Within PBEsol, Sn2HfGeO8 in Cmmm is found to have a volume per atom of 11.5 Å^3/atom.